{"compound": "FeMnTe2", "space_group": "P-4m2", "method": "r2SCAN+rVV10", "remark": "has imaginary modes", "minimum phonon frequency (negative if imaginary) [1/cm]": -22, "maximum phonon frequency [1/cm]": 248, "maximum longitudinal phonon frequency at the Gamma point [1/cm]": 248}
{"compound": "ZrBa5N4F2", "space_group": "Amm2", "method": "r²SCAN", "remark": "has imaginary modes", "minimum phonon frequency (negative if imaginary) [1/cm]": -34, "maximum phonon frequency [1/cm]": 653, "maximum longitudinal phonon frequency at the Gamma point [1/cm]": 638}
{"compound": "In3Bi3S8", "space_group": "R-3m", "method": "r2SCAN+rVV10", "remark": "has imaginary modes", "minimum phonon frequency (negative if imaginary) [1/cm]": -43, "maximum phonon frequency [1/cm]": 284}
{"compound": "CaTiO3", "space_group": "Imma", "method": "r²SCAN", "remark": "has imaginary modes", "minimum phonon frequency (negative if imaginary) [1/cm]": -110, "maximum phonon frequency [1/cm]": 835}
{"compound": "Sr4N2F5", "space_group": "Immm", "method": "r²SCAN", "remark": "has imaginary modes", "minimum phonon frequency (negative if imaginary) [1/cm]": -166}
{"compound": "SnScF5", "space_group": "Immm", "method": "r²SCAN", "remark": "has imaginary modes", "minimum phonon frequency (negative if imaginary) [1/cm]": -151, "maximum phonon frequency [1/cm]": 621, "maximum longitudinal phonon frequency at the Gamma point [1/cm]": 621}
{"compound": "Bi2InS4", "space_group": "Pbam", "method": "r2SCAN+rVV10", "remark": "has imaginary modes", "minimum phonon frequency (negative if imaginary) [1/cm]": -90, "maximum phonon frequency [1/cm]": 278}
{"compound": "Hf3PN6", "space_group": "Cmc2_1", "method": "r²SCAN", "remark": "has imaginary modes", "minimum phonon frequency (negative if imaginary) [1/cm]": -185, "maximum phonon frequency [1/cm]": 981}